GGA-PBEsol predicts that Ca2Pd6As3 (P-62m, hexagonal) has a unit cell volume (11 atoms) of 198.3 Å³.